PET-OMat-S (machine-learned potential) gives orthorhombic TaCoIrNi [Pmmm] a lowest ω_opt(Γ) (< 0 if imaginary) of 119.8 1/cm. DFT-PBEsol gives triclinic HfScAu8Zn2 [P-1] a lowest ω_opt(Γ) (< 0 if imaginary) of 41.93 1/cm. DFT-r2SCAN gives cubic CaYCuZn [F-43m] a lowest ω_opt(Γ) (< 0 if imaginary) of 75.48 1/cm, a λ of 0.419 and a 300 K electron mean free path of 5.671 nm. DFT-r2SCAN predicts that orthorhombic Hf5Al [Cmmm] has a lowest ω_opt(Γ) (< 0 if imaginary) of 88.59 1/cm. PET-OMat-S (machine-learned potential) predicts that tetragonal Ti5WAu2 [P-4m2] has a lowest ω_opt(Γ) (< 0 if imaginary) of 88.17 1/cm. DFT-PBEsol gives tetragonal Sc2ZrZnN [P4/mmm] a lowest ω_opt(Γ) (< 0 if imaginary) of 134.3 1/cm. MACE-MPA-0 (machine-learned potential) predicts that trigonal K2Sn2PSb [P3m1] (in the Rb2Sn2PSb lattice) has a lowest ω_opt(Γ) (< 0 if imaginary) of 22.89 1/cm. DFT-r2SCAN predicts that tetragonal Ir2ZnAl [P4/mmm] has a lowest ω_opt(Γ) (< 0 if imaginary) of 112.0 1/cm. DFT-PBEsol predicts that triclinic CuHg2AlTeS3 [P1] has a lowest ω_opt(Γ) (< 0 if imaginary) of 30.28 1/cm. DFT-PBEsol gives tetragonal BaNbCuAs2 [I-4m2] a lowest ω_opt(Γ) (< 0 if imaginary) of 76.24 1/cm, a ρ_ph(300 K) in the ab plane of 87.61 uOhm cm, a c-axis electron-phonon resistivity at room temperature of 257.8 uOhm cm, a λ of 0.885 and a 300 K electron mean free path of 1.981 nm. DFT-PBEsol predicts that tetragonal LaRhAl5 [P4/mmm] has a lowest ω_opt(Γ) (< 0 if imaginary) of 130.2 1/cm, a ρ_ph(300 K) in the ab plane of 9.551 uOhm cm, a c-axis electron-phonon resistivity at room temperature of 22.85 uOhm cm, a λ of 0.243 and a 300 K electron mean free path of 14.94 nm. PET-OMAD-S (machine-learned potential) gives hexagonal MgZnAl [P-62m] a lowest ω_opt(Γ) (< 0 if imaginary) of 109.7 1/cm. PET-OMat-S (machine-learned potential) predicts that YZrAl4 [F-43m] has a lowest ω_opt(Γ) (< 0 if imaginary) of 153.1 1/cm. PET-OMat-S (machine-learned potential) gives orthorhombic NbVCu8 [Cmmm] a lowest ω_opt(Γ) (< 0 if imaginary) of 103.5 1/cm. DFT-PBEsol gives tetragonal HgCu4 [I4/m] (+2% [110] uniaxial strain) a lowest ω_opt(Γ) (< 0 if imaginary) of 105.6 1/cm. DFT-r2SCAN gives trigonal HgMg3Se3Te [P3m1] (+1.2% biaxial strain parallel to (11-20)) a lowest ω_opt(Γ) (< 0 if imaginary) of 24.37 1/cm.